Crystal & Symmetry & Method & Result \\
\hline
Ca$_6$Sn$_2$NS & Fm-3m & r2SCAN+rVV10 & unscreened Drude ħω_p 2.63 eV; position of the lowest plasmon resonance 6.02 eV; solar-weighted absorptance of an optically thick sample 69 %; visible transmittance T$_{vis}$ at a film thickness of 10 nm 42 %; mean ε2 over 800–2500 nm (interband only, no Drude term) 2.7 \\
Mg$_6$AgIn$_5$ & Cmmm & r2SCAN & unscreened Drude ħω_p 7.94 eV; smallest eigenvalue of the unscreened plasma frequency tensor 7.65 eV; position of the lowest plasmon resonance 11.35 eV; plasmonic figure of merit −ε′/ε″ at 633 nm 0.85; solar-weighted absorptance of an optically thick sample 17 %; visible transmittance T$_{vis}$ at a film thickness of 10 nm 13 % \\
PdPtBi$_4$ & P4/mmm & r2SCAN+rVV10 & unscreened Drude ħω_p 5.64 eV; smallest eigenvalue of the unscreened plasma frequency tensor 5.51 eV; position of the lowest plasmon resonance 14.34 eV; plasmonic figure of merit −ε′/ε″ at 633 nm 0.17; solar-weighted absorptance of an optically thick sample 32 %; visible transmittance T$_{vis}$ at a film thickness of 10 nm 23 % \\
Th(BH$_4$)$_3$ & Fm-3c & r2SCAN & unscreened Drude ħω_p 1.81 eV; position of the lowest plasmon resonance 1.95 eV; spectral width of the transmission window above the plasmon 4.00 eV; solar-weighted absorptance of an optically thick sample 72 %; visible transmittance T$_{vis}$ at a film thickness of 10 nm 99 %; mean ε2 over 800–2500 nm (interband only, no Drude term) 5.2 \\
ScZrSnC & P-3m1 & r2SCAN & unscreened Drude ħω_p 3.94 eV; smallest eigenvalue of the unscreened plasma frequency tensor 1.90 eV; position of the lowest plasmon resonance 16.13 eV; solar-weighted absorptance of an optically thick sample 47 %; visible transmittance T$_{vis}$ at a film thickness of 10 nm 24 %; hyperbolic spectral bandwidth Δ(ħω) 0.00 eV \\
BaSrCa$_2$Pd & P4/mmm & r2SCAN & unscreened Drude ħω_p 2.85 eV; smallest eigenvalue of the unscreened plasma frequency tensor 2.73 eV; plasmonic figure of merit −ε′/ε″ at 633 nm 0.56; solar-weighted absorptance of an optically thick sample 43 %; visible transmittance T$_{vis}$ at a film thickness of 10 nm 48 % \\
ScNbB$_4$ & Immm & r2SCAN & unscreened Drude ħω_p 4.22 eV; smallest eigenvalue of the unscreened plasma frequency tensor 4.16 eV; position of the lowest plasmon resonance 21.96 eV; plasmonic figure of merit −ε′/ε″ at 633 nm 0.05; solar-weighted absorptance of an optically thick sample 43 %; visible transmittance T$_{vis}$ at a film thickness of 10 nm 25 % \\
Ni$_2$PdPt$_3$ & P4/mmm & r2SCAN & unscreened Drude ħω_p 6.77 eV; smallest eigenvalue of the unscreened plasma frequency tensor 5.89 eV; position of the lowest plasmon resonance 22.62 eV; plasmonic figure of merit −ε′/ε″ at 633 nm 0.81; solar-weighted absorptance of an optically thick sample 25 %; visible transmittance T$_{vis}$ at a film thickness of 10 nm 20 % \\